Computed values

According to r2SCAN+U, Cu2FeTi3(PO4)6 in P1 has an energy above hull of 15 meV/atom, a states at Fermi level of 0.28 per eV per atom, an unenhanced Sommerfeld coefficient of 24.1 mJ/(mol K²) and a density of 3.35 g/cm³.

According to r2SCAN+rVV10, tetragonal CaSnP in P4/nmm, tetragonal has an energy above hull of 0.0 meV/atom, a cohesive energy of 3.95 eV/atom, a states at Fermi level of 0.23 per eV per atom, an unenhanced Sommerfeld coefficient of 1.62 mJ/(mol K²), a density of 4.15 g/cm³ and a formation energy with spin-orbit coupling of -0.872 eV/atom.